crystal & space group & theory & remark & B/G & longitudinal acoustic velocity [km/s] & transverse sound velocity [km/s] & average sound velocity [km/s] & TD [K] & amorphous limit of the lattice thermal conductivity [W m⁻¹ K⁻¹] \\
\hline
Cu2Nb3Ti2 & C2/m, no. 12 & r²SCAN & metallic, and in good metals electrons carry most of the heat & 3.48 & 5.21 & 2.38 & 2.68 & 317 & 0.88 \\
dilithium 4,4'-biphenyldicarboxylate (C14H8Li2O4) & - & r²SCAN+rVV10 & - & 2.90 & 5.47 & 2.66 & 2.99 & 423 & 1.4 \\